Compound, Symmetry, Case, lab value, Method, Harmonic heat capacity at 298 K by a learned potential [J/(mol K)]
orthorhombic ordered Ba₀.₅Ca₀.₅Au, Pmmn, -, -, "PET-OMAD, harmonic, at constant volume, on a structure that the potential relaxed and DFT didn't", 49.0
monoclinic Na₃PO₄, P2₁/m, -, "Na3PO4 (tetragonal, P-421c): heat capacity = 153.47 J/(mol K) (298 K)", "a learned potential, harmonic, at constant volume, on a structure that the potential relaxed and DFT didn't", 145.6
tetragonal PdAgH, P4/mmm, element: H, -, "a learned potential, harmonic, at constant volume, on a structure that the potential relaxed and DFT didn't", 63.3
W3Rh12Te, P-6m2, element: Te, -, "a learned potential, harmonic, at constant volume, on a structure that the potential relaxed and DFT didn't", 376
TiPO3F3, P-1, -, -, "a learned potential, harmonic, at constant volume, on a structure that the potential relaxed and DFT didn't", 136.8
orthorhombic CaSiO₃, Cmcm, -, "CaSiO3 (phase not stated): heat capacity = 89.1 J/(mol K) (273 to 373 K, mean over range)", "a learned potential, harmonic, at constant volume, on a structure that the potential relaxed and DFT didn't", 85.0
monoclinic Ba₂PbBrCl₅, Cm, -, -, "a learned potential, harmonic, at constant volume, on a structure that the potential relaxed and DFT didn't", 217.8
monoclinic LiTi₄Si₄, C2/m, -, -, "a learned potential, harmonic, at constant volume, on a structure that the potential relaxed and DFT didn't", 186.3
trigonal Li₂Lu₂Cu₂P₃, P3̄m1, -, -, "a learned potential, harmonic, at constant volume, on a structure that the potential relaxed and DFT didn't", 197.1
tetragonal TiReOsSb, P4/nmm, element: Sb, -, "a learned potential, harmonic, at constant volume, on a structure that the potential relaxed and DFT didn't", 93.2
monoclinic NaNbV₂O₈, C2/m, -, -, "a learned potential, harmonic, at constant volume, on a structure that the potential relaxed and DFT didn't", 223
orthorhombic MgNbGe, Pnma, element: Ge, -, "a learned potential, harmonic, at constant volume, on a structure that the potential relaxed and DFT didn't", 68.1
rhombohedral Li₂GeWO₆, R3, -, -, "a learned potential, harmonic, at constant volume, on a structure that the potential relaxed and DFT didn't", 179
cubic ZrV₂H₄, Fd3̄m, element: H, -, "a learned potential, harmonic, at constant volume, on a structure that the potential relaxed and DFT didn't", 77.0
BaBiTeS2, C2, -, -, "a learned potential, harmonic, at constant volume, on a structure that the potential relaxed and DFT didn't", 119.0
Cs3InGa2S6, C2/c, -, -, "a learned potential, harmonic, at constant volume, on a structure that the potential relaxed and DFT didn't", 277